[DFT-r2SCAN] AsFe₆Ga₂GeTe₆ (space group #156): conventional cell volume (Z = 1) = 369.9 Å³
[DFT-PBEsol] CaCu₃O₄ (space group #65) (remark: doubtful): conventional cell volume = 190.0 Å³, number of atoms in the cell = 16
[SCAN] LiSr4B3N6 (space group Im-3m): conventional cell volume (28 atoms) = 412.0 Å³
[DFT-PBEsol] ZnIn₂Se₄ (zinc indium selenide) (space group #82): conventional cell volume = 368.8 Å³, number of formula units Z = 2, volume per atom = 26.34 Å³
[DFT-PBEsol] BaCrO₄ (barium chromate) (space group #63): conventional cell volume = 419.9 Å³, number of atoms in the cell = 24
[rVV10] BiH₂S₄Sb (space group #8): conventional cell volume (Z = 2) = 375.0 Å³
[DFT-r2SCAN] AuCuGa₂O₄ (space group #187): conventional cell volume = 91.70 Å³, number of atoms in the cell = 8
[SevenNet-l3i5+D3(BJ) (machine-learned potential)] Ba₂O₆SnTi (space group #225): conventional cell volume = 545.1 Å³, number of formula units Z = 4, volume per atom = 13.63 Å³
[MACE-MPA-0 (machine-learned potential)] AgCd2OH3 (space group P4/mmm): conventional cell volume (7 atoms) = 93.22 Å³
[PBE+U] As₄Gd₃In₂ (space group #58): conventional cell volume (18 atoms) = 488.9 Å³
[DFT-r2SCAN] HgSSe₂Zn₂ (space group #44): conventional cell volume = 284.4 Å³, number of atoms in the cell = 12
[r²SCAN+rVV10] AgCd2InSe4 (space group Pmn21): conventional cell volume (16 atoms) = 448.5 Å³, volume per atom = 28.03 Å³
[DFT-r2SCAN] B₂Co₂Mg (space group #139): conventional cell volume (Z = 2) = 96.00 Å³
[DFT-HSE06] AlBe₂CuSe₄ (space group #121): conventional cell volume = 310.2 Å³, number of formula units Z = 2
[DFT-PBE] KLaO₆Ti₂ (space group #38): conventional cell volume (20 atoms) = 245.1 Å³
[r²SCAN+rVV10] Li2GeF6 (space group P42/mnm): conventional cell volume (18 atoms) = 178.6 Å³, volume per atom = 9.920 Å³
[DFT-r2SCAN] CuO₈P₂Sb (space group #11): conventional cell volume (Z = 2) = 295.2 Å³
[mBEEF] CoNb (space group #51): conventional cell volume (Z = 2) = 54.55 Å³
[DFT-PBEsol] Ca2HgO3 (space group R-3m): conventional cell volume (hexagonal axes, 18 atoms) = 283.3 Å³, volume per atom = 15.74 Å³
[DFT-PBEsol] Heusler Fe₂GeTi: conventional cell volume = 188.0 Å³, number of formula units Z = 4
[SevenNet-0 (machine-learned potential)] 2H-AlAuO₂ (space group #194): conventional cell volume (Z = 2) = 92.18 Å³
[rVV10] S₃SeSnTi (space group #8): conventional cell volume = 274.7 Å³, number of atoms in the cell = 12
[DFT-PBEsol] Cr2Pd3Pt3 (space group Fmmm): conventional cell volume = 454.4 Å³, number of atoms in the cell = 32
[MS2] rhombohedral cesium germanium chloride (space group #160): conventional cell volume (hexagonal axes, Z = 3) = 485.2 Å³, volume per atom = 32.35 Å³